{"compound": "TaVSi2As2", "space_group": "#99", "system": "+3.6% biaxial strain in the (110) plane", "method": "PBEsol+DMFT", "Sommerfeld coefficient [mJ/(mol K²)]": 3.900}
{"compound": "Ba3YFe2O9", "space_group": "#156", "method": "r²SCAN+U", "C_v(50 K) [J/(mol K)]": 68, "C_v(100 K) [J/(mol K)]": 150, "C_v(200 K) [J/(mol K)]": 256, "C_v(298 K) [J/(mol K)]": 306, "C_v(600 K) [J/(mol K)]": 354, "C_v(1000 K) [J/(mol K)]": 366}
{"compound": "Cs3SiF7", "space_group": "P4/mbm", "method": "r²SCAN", "S_vib at 50 K [J/(mol K)]": 69, "S_vib at 100 K [J/(mol K)]": 153, "S_vib at 200 K [J/(mol K)]": 272, "S_vib at 298 K [J/(mol K)]": 358, "S_vib at 600 K [J/(mol K)]": 530, "S_vib at 1000 K [J/(mol K)]": 666}
{"compound": "BaZn2(BO3)2", "space_group": "#2", "method": "r²SCAN", "C_v(50 K) [J/(mol K)]": 50, "C_v(100 K) [J/(mol K)]": 97, "C_v(200 K) [J/(mol K)]": 152, "C_v(298 K) [J/(mol K)]": 186, "C_v(600 K) [J/(mol K)]": 238, "C_v(1000 K) [J/(mol K)]": 258}
{"compound": "SrMg2Rh", "space_group": "#63", "method": "r²SCAN", "energy above the ground-state hull [meV/atom]": 0.0, "cohesive energy (E_coh) [eV per atom]": 2.99, "density of states at the Fermi level [per eV per atom]": 0.48, "bare electronic specific heat coefficient γ [mJ/(mol K²)]": 4.56, "density [g/cm^3]": 4.06}
{"compound": "Y12Co6Ga", "space_group": "#204", "method": "r²SCAN", "energy above the ground-state hull [meV/atom]": 29, "cohesive energy (E_coh) [eV per atom]": 4.38, "density of states at the Fermi level [per eV per atom]": 0.71, "bare electronic specific heat coefficient γ [mJ/(mol K²)]": 31.5, "density [g/cm^3]": 5.45}
{"compound": "RuPt3", "space_group": "#139", "method": "PBEsol+DMFT", "Sommerfeld coefficient [mJ/(mol K²)]": 13.944}
{"compound": "Co5NiSe8", "space_group": "F-43m", "method": "PBEsol+DMFT", "Sommerfeld coefficient [mJ/(mol K²)]": 32.93}
{"compound": "Mg2TaN3", "space_group": "#36", "method": "r²SCAN", "lowest ω_opt(Γ) (< 0 if imaginary) [cm-1]": 135.4, "mean coefficient of linear thermal expansion at room temperature [ppm/°C]": 4.501, "heat-capacity-weighted average of the mode Grüneisen parameters at room temperature": 0.773, "isobaric heat capacity at room temperature [J/(mol K)]": 107.16, "S_298.15 [J/(mol K)]": 97.08}
{"compound": "Sr2Ir2Ga2B", "space_group": "#12", "method": "r²SCAN", "energy above the ground-state hull [meV/atom]": 0.0, "cohesive energy (E_coh) [eV per atom]": 4.91, "density of states at the Fermi level [per eV per atom]": 0.44, "bare electronic specific heat coefficient γ [mJ/(mol K²)]": 7.21, "density [g/cm^3]": 8.03, "energy of formation including the spin-orbit interaction [eV per atom]": -0.656}
{"compound": "Nb3SeBr7", "space_group": "#156", "method": "r²SCAN+rVV10", "C_v(50 K) [J/(mol K)]": 88, "C_v(100 K) [J/(mol K)]": 180, "C_v(200 K) [J/(mol K)]": 242, "C_v(298 K) [J/(mol K)]": 258, "C_v(600 K) [J/(mol K)]": 271, "C_v(1000 K) [J/(mol K)]": 273}
{"compound": "Sc2AsS", "space_group": "#166", "method": "r²SCAN, harmonic", "r2SCAN first phonon gap ω_top/ω_bottom (no gap = 1)": 1.03, "r2SCAN-calculated energy of zero-point motion [meV/atom]": 37.9, "phonon entropy at 298 K calculated with r2SCAN [J/(mol K)]": 111.6}
{"compound": "wurtzite aluminium nitride (AlN)", "method": "r²SCAN", "S_298.15 [J/(mol K)]": 19.630, "experiment": "standard entropy = 20.17 J/(mol K) (298.15 K)"}
{"compound": "MnFe3PtCo", "space_group": "#25", "method": "PBEsol+DMFT", "Sommerfeld coefficient [mJ/(mol K²)]": 73.32}
{"compound": "La2Co3NiP4", "space_group": "#115", "method": "r²SCAN", "energy above the ground-state hull [meV/atom]": 44, "cohesive energy (E_coh) [eV per atom]": 5.01, "density of states at the Fermi level [per eV per atom]": 0.40, "bare electronic specific heat coefficient γ [mJ/(mol K²)]": 9.4, "density [g/cm^3]": 6.97}
{"compound": "L12 Cu3Al", "method": "r²SCAN", "energy above the ground-state hull [meV/atom]": 11, "cohesive energy (E_coh) [eV per atom]": 4.01, "density of states at the Fermi level [per eV per atom]": 0.28, "bare electronic specific heat coefficient γ [mJ/(mol K²)]": 2.68, "density [g/cm^3]": 7.48}
{"compound": "CaMg3Ni8", "space_group": "#160", "method": "r²SCAN", "energy above the ground-state hull [meV/atom]": 11, "cohesive energy (E_coh) [eV per atom]": 3.85, "density of states at the Fermi level [per eV per atom]": 0.76, "bare electronic specific heat coefficient γ [mJ/(mol K²)]": 21.6, "density [g/cm^3]": 6.02}
{"compound": "SrMg2FeH8", "space_group": "#164", "method": "r²SCAN", "S_vib at 50 K [J/(mol K)]": 8, "S_vib at 100 K [J/(mol K)]": 34, "S_vib at 200 K [J/(mol K)]": 86, "S_vib at 298 K [J/(mol K)]": 134, "S_vib at 600 K [J/(mol K)]": 258, "S_vib at 1000 K [J/(mol K)]": 380}
{"compound": "K3Sc2PaTe6", "space_group": "#12", "method": "r²SCAN+rVV10", "energy above the ground-state hull [meV/atom]": 19, "cohesive energy (E_coh) [eV per atom]": 4.12, "density of states at the Fermi level [per eV per atom]": 0.55, "bare electronic specific heat coefficient γ [mJ/(mol K²)]": 15.6, "density [g/cm^3]": 5.00, "energy of formation including the spin-orbit interaction [eV per atom]": -1.350}
{"compound": "trisilver phosphate (Ag3PO4)", "space_group": "#164", "method": "r²SCAN, harmonic", "r2SCAN first phonon gap ω_top/ω_bottom (no gap = 1)": 1.05, "r2SCAN-calculated energy of zero-point motion [meV/atom]": 63.8, "phonon entropy at 298 K calculated with r2SCAN [J/(mol K)]": 230.4, "experiment": "Ag3PO4 (cubic, P-43n): standard entropy = 258 J/(mol K) (298 K)"}
{"compound": "V4CrAl", "space_group": "#10", "method": "r²SCAN", "energy above the ground-state hull [meV/atom]": 125, "cohesive energy (E_coh) [eV per atom]": 4.35, "density of states at the Fermi level [per eV per atom]": 0.79, "bare electronic specific heat coefficient γ [mJ/(mol K²)]": 11.10, "density [g/cm^3]": 5.81}
{"compound": "In2Se5", "space_group": "#87", "method": "GGA-PBEsol", "isobaric heat capacity at room temperature [J/(mol K)]": 168.98, "S_298.15 [J/(mol K)]": 292.25, "polarization-averaged long-wavelength refractive index": 3.376}
{"compound": "V3WRh8", "space_group": "#12", "method": "PBEsol+DMFT", "Sommerfeld coefficient [mJ/(mol K²)]": 32.27}
{"compound": "CaLaPt4In2", "space_group": "#187", "method": "r²SCAN", "energy above the ground-state hull [meV/atom]": 49, "cohesive energy (E_coh) [eV per atom]": 5.11, "density of states at the Fermi level [per eV per atom]": 0.39, "bare electronic specific heat coefficient γ [mJ/(mol K²)]": 7.44, "density [g/cm^3]": 11.65, "energy of formation including the spin-orbit interaction [eV per atom]": -0.879}
{"compound": "Si7C5", "space_group": "P31m", "method": "GGA-PBEsol", "direction-averaged optical dielectric constant": 9.319, "mean coefficient of linear thermal expansion at room temperature [ppm/°C]": 2.487, "heat-capacity-weighted average of the mode Grüneisen parameters at room temperature": 0.635, "isobaric heat capacity at room temperature [J/(mol K)]": 183.6, "S_298.15 [J/(mol K)]": 129.7, "polarization-averaged long-wavelength refractive index": 3.053}
{"compound": "Pd12Au3Ge", "space_group": "#123", "method": "r²SCAN", "energy above the ground-state hull [meV/atom]": 27, "cohesive energy (E_coh) [eV per atom]": 4.09, "density of states at the Fermi level [per eV per atom]": 0.96, "bare electronic specific heat coefficient γ [mJ/(mol K²)]": 36.3, "density [g/cm^3]": 13.13, "energy of formation including the spin-orbit interaction [eV per atom]": -0.137}
{"compound": "VRh", "space_group": "Cmmm", "method": "PBEsol+DMFT", "Sommerfeld coefficient [mJ/(mol K²)]": 5.952}
{"compound": "rock-salt hafnium(III) nitride", "space_group": "#225", "system": "spin-orbit: if heavy", "method": "Eliashberg theory (on r²SCAN's linear response, with PBEsol's spin-orbit correction)", "isotropic Migdal–Eliashberg critical temperature [K]": 13.3, "anisotropic Eliashberg T_c (r2SCAN, with any spin-orbit correction) [K]": 14.0, "total EPC strength": 0.97, "ω_log (r2SCAN, with any SOC correction) [meV]": 22.2, "linear specific heat coefficient γ_el (r2SCAN, incl. any SOC correction) [mJ/(mol K²)]": 2.75, "r2SCAN London penetration depth λ_L in the clean limit, including any SOC correction [nm]": 30, "experiment": "superconducting temperature = 8.8 K (B1 (NaCl)), Sommerfeld coefficient = 2.72 mJ/(mol K²) (nearly stoichiometric composition)"}
{"compound": "Mg3Rh2", "space_group": "#139", "method": "r²SCAN", "energy above the ground-state hull [meV/atom]": 0.0, "cohesive energy (E_coh) [eV per atom]": 3.65, "density of states at the Fermi level [per eV per atom]": 0.36, "bare electronic specific heat coefficient γ [mJ/(mol K²)]": 4.25, "density [g/cm^3]": 5.81}
{"compound": "Ca3Bi2F", "space_group": "#62", "method": "r²SCAN+rVV10", "energy above the ground-state hull [meV/atom]": 36, "cohesive energy (E_coh) [eV per atom]": 3.92, "density of states at the Fermi level [per eV per atom]": 0.15, "bare electronic specific heat coefficient γ [mJ/(mol K²)]": 2.10, "density [g/cm^3]": 5.57, "energy of formation including the spin-orbit interaction [eV per atom]": -1.807}
{"compound": "LiCuF4", "space_group": "#14", "method": "r²SCAN", "S_vib at 50 K [J/(mol K)]": 10.2, "S_vib at 100 K [J/(mol K)]": 37.8, "S_vib at 200 K [J/(mol K)]": 93.6, "S_vib at 298 K [J/(mol K)]": 138.6, "S_vib at 600 K [J/(mol K)]": 231.6, "S_vib at 1000 K [J/(mol K)]": 305.4}
{"compound": "CuGa2", "method": "r²SCAN", "volume change on formation from the elements [%]": -8.57, "formation energy [kJ/mol]": -22.68, "E(compound) − E(competing phases) [kJ/mol]": -6.3, "Young's modulus [GPa]": 113, "volume modulus of elasticity [GPa]": 95, "rigidity modulus [GPa]": 43}